{"formula": "ferroelectric orthorhombic HfO2", "case": "Ta–Al complex (Ta_Hf–Al_Hf)", "xc": "hybrid DFT (HSE06)", "charge-state transition level (2-/-) referenced to the VBM [eV]": 5.34, "charge-state transition level (2-/-) under the CBM [eV]": 0.75}
{"formula": "antiperovskite Mg3BiN", "case": "O at the N position", "xc": "DD-RSH-CAM", "charge-state transition level (0/+) referenced to the VBM [eV]": 1.12, "charge-state transition level (0/+) under the CBM [eV]": 0.00}
{"formula": "amorphous InGaZnO4", "case": "As on In's site, mean over sites", "xc": "hybrid DFT (HSE06)", "remark": "this method failed its lab check; a learned potential made the glass", "charge-state transition level (0/+) referenced to the VBM [eV]": 1.39, "charge-state transition level (0/+) under the CBM [eV]": 1.31, "charge-state transition level (0/2+) referenced to the VBM [eV]": 1.98, "charge-state transition level (0/2+) under the CBM [eV]": 0.71}
{"formula": "zinc-blende Si0.5Ge0.5", "case": "H–vacancy complex (H_i–v_Ge), an ordered alloy", "xc": "DFT (r2SCAN)", "remark": "v_Ge–H_i(-1) can rearrange into a lower defect; v_Ge–H_i(-2) can rearrange into a lower defect", "charge-state transition level (2-/-) referenced to the VBM [eV]": 0.76}
{"formula": "ordered In0.25Al0.75P", "sg": "P-43m", "case": "P vacancy defect", "xc": "DD-RSH-CAM", "charge-state transition level (2-/-) referenced to the VBM [eV]": 2.49, "charge-state transition level (2-/-) under the CBM [eV]": 0.07}
{"formula": "Rh2O3", "sg": "Pbcn", "case": "Mn on Rh's site", "xc": "hybrid DFT (HSE06)", "remark": "further charges may be stable", "charge-state transition level (0/+) referenced to the VBM [eV]": 0.26, "charge-state transition level (0/+) under the CBM [eV]": 2.28, "charge-state transition level (-/0) referenced to the VBM [eV]": 1.35, "charge-state transition level (-/0) under the CBM [eV]": 1.19}
{"formula": "cubic SrTiO3", "sg": "Pm-3m", "case": "Ti self-interstitial", "xc": "hybrid DFT (HSE06)", "remark": "The perfect crystal gains by a distortion that a defect or a carrier set off in the larger supercell, so it is probably unstable at 0 K, and these numbers are for the undistorted form", "charge-state transition level (3+/4+) referenced to the VBM [eV]": 2.53, "charge-state transition level (3+/4+) under the CBM [eV]": 0.81}
{"formula": "α-quartz SiO2", "sg": "P3221", "case": "Sn–Ge complex (Sn_Si–Ge_Si)", "xc": "hybrid DFT (HSE06)", "charge-state transition level (-/0) referenced to the VBM [eV]": 6.08, "charge-state transition level (-/0) under the CBM [eV]": 1.70}